First-principles data

Q: What does PET-OMat-S (machine-learned potential) give for monoclinic BaAu2Bi2 (space group P21/m)?
A: The enthalpy of formation is -0.52 eV per atom.